Calculated properties

Crystal  Space group  Theory  Remark  Result
NaCl-type LiH  -  rev-vdW-DF2  -  unit-cell volume 64.32 Å³; number of formula units Z 4
YGa2Ge2  #139  PET-OMAD-S (machine-learned potential)  -  unit-cell volume (10 atoms) 199.8 Å³
SrNi4Si  #143  DFT (r2SCAN)  -  unit-cell volume (72 atoms) 1153 Å³; volume per atom 16.01 Å³
AlBAs2  P3m1  PW91  -  unit-cell volume 148.5 Å³; number of atoms in the cell 8
Cd3Ga2GeO8  #8  MACE-MPA-0 (machine-learned potential)  -  unit-cell volume (Z = 2) 352.7 Å³; volume per atom 12.60 Å³
Ni3TeO6  #146  DFT-PBEsol  not the ground state  unit-cell volume (hexagonal axes) 306.4 Å³; number of formula units Z 3
Be2SSe  #115  DFT-PBEsol  -  unit-cell volume 62.33 Å³; number of formula units Z 1
brownmillerite Sr2In2O5  #46  DFT (r2SCAN)  -  unit-cell volume 564.8 Å³; number of atoms in the cell 36
RuVCoGa  #216  r2SCAN+rVV10  -  unit-cell volume (16 atoms) 200.8 Å³
HfZr2NbN4  P-6m2  DFT-PBE  -  unit-cell volume (8 atoms) 93.60 Å³; volume per atom 11.70 Å³
Y2V4Zn3N3  #15  DFT (r2SCAN)  -  unit-cell volume (Z = 4) 648.5 Å³; volume per atom 13.51 Å³
Na2CN2  #12  PET-MAD-S 1.6 (machine-learned potential)  -  unit-cell volume 128.3 Å³; number of atoms in the cell 10; volume per atom 12.83 Å³